Simulation summary

Sc3C2 (R-3m) by r2SCAN+rVV10 => partial DOS of Sc 3d states at E_F per eV and Sc atom 0.21, partial DOS of C 2p states at E_F per eV and C atom 0.12
Nb14VRu (P4/mmm) by DFT-r2SCAN => partial DOS of Nb 4d states at E_F per eV and Nb atom 0.95, partial DOS of V 3d states at E_F per eV and V atom 1.03, partial DOS of Ru 4d states at E_F per eV and Ru atom 0.60
YRh3P2 (C2/m) by DFT-r2SCAN => partial DOS of Y 4d states at E_F per eV and Y atom 0.21, partial DOS of Rh 4d states at E_F per eV and Rh atom 0.34, partial DOS of P 3p states at E_F per eV and P atom 0.15
Mg5Cu4Ag (P4/mmm) by DFT-r2SCAN => partial DOS of Cu 3d states at E_F per eV and Cu atom 0.053, partial DOS of Ag 4d states at E_F per eV and Ag atom 0.025
Zn3Ga2 (R-3m) by DFT-r2SCAN => partial DOS of Zn 3d states at E_F per eV and Zn atom 0.005, partial DOS of Ga 4s states at E_F per eV and Ga atom 0.080, partial DOS of Ga 4p states at E_F per eV and Ga atom 0.20
Sn5AsTe4 (I4) by r2SCAN+rVV10 => partial DOS of Sn 5s states at E_F per eV and Sn atom 0.16, partial DOS of Sn 5p states at E_F per eV and Sn atom 0.16, partial DOS of As 4s states at E_F per eV and As atom 0.026, partial DOS of As 4p states at E_F per eV and As atom 0.35, partial DOS of Te 5s states at E_F per eV and Te atom 0.018, partial DOS of Te 5p states at E_F per eV and Te atom 0.35
Pd8SnSb2 (Cm) by DFT-r2SCAN => partial DOS of Pd 4d states at E_F per eV and Pd atom 0.26, partial DOS of Sn 5s states at E_F per eV and Sn atom 0.069, partial DOS of Sn 5p states at E_F per eV and Sn atom 0.41, partial DOS of Sb 5s states at E_F per eV and Sb atom 0.062, partial DOS of Sb 5p states at E_F per eV and Sb atom 0.44
Ca2Au6Si3 (P-62m) by DFT-r2SCAN => partial DOS of Ca 3d states at E_F per eV and Ca atom 0.37, partial DOS of Au 5d states at E_F per eV and Au atom 0.12, partial DOS of Si 3p states at E_F per eV and Si atom 0.59